Simulation summary

At the PBEsol level, LaThPbSb (lanthanum thorium lead antimonide) (space group Pmm2) shows a magnetic moment per formula unit of 0.00 μB.

According to r2SCAN+U, La2ZnCoO6 (space group R-3) has a total magnetic moment per formula unit of 0.00 μB.

According to rev-vdW-DF2+SOC, VSn3S2Se6 (space group P2/m) (remark: another spin order may be lower) has a net moment of 0.98 μB/formula unit.

At the r2SCAN level, hexagonal thulia (remark: 4f moments left out) shows a total spin moment of 0.00 μB/formula unit.

According to r2SCAN, UAl<sub>26</sub>B<sub>54</sub> (uranium aluminum boride) (space group P6/mmm) (remark: the magnetic order is undecided) has a magnetic moment per formula unit of 2.00 μB.

At the HSE06+D3 level, chromous chloride (space group C2/m) shows a total magnetic moment of 0.00 μB/formula unit.

At the HSE06 level, La<sub>6</sub>MgO<sub>20</sub>P<sub>4</sub> (space group P-1) shows a total magnetic moment of 0.00 μB per formula unit.

At the r2SCAN level, Nb<sub>6</sub>NiAl intermetallic (space group Pm-3) shows a magnetic moment of 0.00 μB/formula unit.

According to r2SCAN+SOC, D03 Fe<sub>3</sub>Ge has a net moment per formula unit of 7.20 μB.

At the HSE06 level, Ta<sub>2</sub>Ru<sub>4</sub>ZnSn intermetallic (space group R-3m) shows a net magnetisation per formula unit of 0.00 μ_B.

According to r2SCAN, BaBr<sub>6</sub>CsKMn (space group P3m1) (remark: another spin order may be lower) has a total magnetic moment of 5.0 μB/formula unit.

At the r2SCAN level, NiRuAl<sub>2</sub> intermetallic (space group Fm-3m) shows a total magnetic moment of 0.00 μB/formula unit.